DFT (r2SCAN) run on ScZr2ZnN (P4/mmm, no. 123) finished: Sc–N nearest-neighbor distance = 2.18 angstrom, Zr–N nearest-neighbor distance = 2.22 angstrom, Zr–Zn nearest-neighbor distance = 3.11 angstrom
r²SCAN+rVV10 run on Zn2SnSe4 (P-42m) finished: conduction-band effective mass parallel to the ab plane = 0.18 m_e, effective electron mass in the c direction = 0.17 m_e
r²SCAN+rVV10 run on NbSe2(0001)/Pt2Si(101) stack finished: work of separation (WoS) = 1.09 J/m^2, d_min (film–substrate) = 2.58 angstrom, CPD = 0.750 eV
r²SCAN+U+rVV10 run on KPbMnCl5 (C2/c, no. 15) finished: K 3p orbital occupancy per atom = 6.0, band center ε_3p − E_VBM of occupied K states = -12.09 eV, Pb 6s orbital occupancy per atom = 2.0, band center ε_6s − E_VBM of occupied Pb states = -5.91 eV, Pb 6p orbital occupancy per atom = 1.2, Mn 3d orbital occupancy per atom = 5.2
HSE06+D3 run on InGa2Te3 (C2/m), sheet, 1 layer finished: computed lowest direct band-gap energy E_dir = 2.061 eV
DFT (PBEsol) run on CsLiTeBr4Cl2 (C2, no. 5) (remark: doubtful) finished: reciprocal of the direction-averaged inverse hole effective mass = 5.491 m_e
DFT (r2SCAN) run on ZnAl5 (P4/mmm, no. 123) finished: photon-energy span of the hyperbolic band = 0.00 eV, CIELAB chroma = 1, lightness in CIE L*a*b* colour space = 95, CIELAB red–green component = -1, b* = -1, minimum plasma energy over polarizations = 10.36 eV
PET-OMAD-S (machine-learned potential) run on TaNb2Mo2Rh (I4mm, no. 107), under 16 GPa finished: softest optical mode frequency at q = 0 (negative if unstable) = 81.90 cm-1
DFT (r2SCAN) run on EuNpO3 (Pnma, no. 62) (remark: One compound that might be among its lowest competing phases, Eu5Np3O12 (structure by analogy, space group P-62m, with 20 atoms in its primitive cell), went uncalculated, so the energy above the hull may be too low) finished: energy above hull (E_hull) = 11 meV atom⁻¹
DFT (PBEsol) run on NiPd5Tl2H (P4/mmm) finished: cell volume per atom = 14.2 Å³ per atom
DFT (r2SCAN) run on bridgmanite (magnesium metasilicate) (Pnma, no. 62), temp. 600 K finished: intragrain lattice thermal conductivity along a for a grain size of 100 nm = 6.3 W/m-K, intragrain lattice thermal conductivity along b for a grain size of 100 nm = 6.5 W/m-K, κ_L ∥ c (within one 100 nm grain) = 6.4 W/m-K
r²SCAN+rVV10 run on amorphous Ge46Si17Se27Te10 (remark: a learned potential made the glass; this method failed its lab check; its conductivities tend to be low) finished: κ_AF at 600 K = 0.214 W/m-K
DFT (r2SCAN) run on NaBa2LaF8 (I-4m2, no. 119) finished: electron band mass = 17.00 m_e
DFT (r2SCAN) run on ScHf2InN (P4/mmm) finished: N(E_F) = 0.62 per eV per atom
r²SCAN+rVV10 run on C10H9Cl2N3O5 (P-1, no. 2) finished: energy above hull (E_hull) = 270 meV atom⁻¹, atomization energy per atom = 4.87 eV atom⁻¹, density = 1.85 g/cm^3
r²SCAN+rVV10 with HSE06 band edges run on ScInTe3 (Cmc21, no. 36), In vacancy (V_In) (remark: further charges may be stable) finished: unpaired-electron count n_unp at a net charge of +1 = 0.00, unpaired-electron count n_unp at a net charge of -1 = 0.00, unpaired-electron count n_unp at a net charge of -2 = 1, unpaired-electron count n_unp at a net charge of -3 = 0.00
r²SCAN+U run on V2MoF8 (C2/m, no. 12) finished: average frequency weighted by the V partial VDOS = 282 cm-1, average frequency weighted by the Mo partial VDOS = 224 cm-1, average frequency weighted by the F partial VDOS = 293 cm-1
hybrid DFT (HSE06) run on K3Ir2O6 (R-3, no. 148) finished: computed lowest direct bandgap = 1.05 eV
DFT (r2SCAN) run on Hf4CuGe4 (C2/m, no. 12) finished: C44 = 104 GPa, C55 = 58.7 GPa, C66 = 78.4 GPa, C15 = -2.2 GPa, C25 = -2.2 GPa, C35 = 22.2 GPa
r²SCAN+rVV10 run on amorphous (In2O3)0.576(MgO)0.305(Al2O3)0.119 (remark: a learned potential made the glass) finished: harmonic specific heat at 100 K = 0.177 kJ/(kg K), harmonic specific heat at 150 K = 0.266 kJ/(kg K), harmonic specific heat at 200 K = 0.336 kJ/(kg K), harmonic specific heat at 250 K = 0.387 kJ/(kg K), harmonic specific heat at room temperature = 0.424 kJ/(kg K), harmonic specific heat at 400 K = 0.471 kJ/(kg K)
r²SCAN shifted to the HSE06 gap run on FrLuO2 (P63/mmc) finished: RI at 589 nm (polarization ⊥ c) = 2.06, index of refraction for c-polarized light (589 nm) = 2.00
DFT (r2SCAN) run on Ti5RuRh4 (P4/mmm, no. 123) finished: average interband ε₂ between 800 and 2500 nm = 25
DFT (r2SCAN) run on monoclinic hafnia, interstitial In (In_i) diffusion, 3+ charge state (remark: this method missed its lab check) finished: diffusion barrier in the (-1 0 2) plane = 2.39 eV
r²SCAN+rVV10 run on Fm-3m Ag(110) on F-43m InSb(110), fit 2 (remark: this method failed a lab check: work of separation) finished: work of separation (WoS) = 1.15 J/m^2